DFT results

Calculations on La3Ga5O12 [Ia-3d] with r2SCAN yield a unit cell volume (160 atoms) of 2030 Å³.